First-principles data

1. Y2Cl3 (yttrium sesquichloride) (space group C2/m): r²SCAN+rVV10 net magnetization 0.00 μB per atom
2. Rh2Be15Ga2 (space group P-6m2): DFT (PBE) net magnetization 0.00 μB per atom